Calculated properties

Within r2SCAN, Ga2AuPdLa (P4/nmm) is found to have an unscreened plasma frequency of 4.26 eV, an RMS Fermi velocity of 5.23 ×10⁵ m/s, a ρ·λ of 14.9 ×10⁻¹⁶ Ω m², a minimum plasma frequency of 2.30 eV, a Drude plasma energy (maximum over directions) of 4.96 eV and a figure of merit ρλ along the optimal transport axis of 10.9 ×10⁻¹⁶ Ω m². Within r2SCAN+rVV10, ScHBrCl (P63mc) (at 300 K) is found to have a cutoff frequency for 50% of the phonon heat transport in 100 nm grains of 86 cm-1 and a cutoff frequency for 90% of the phonon heat transport in 100 nm grains of 164 cm-1.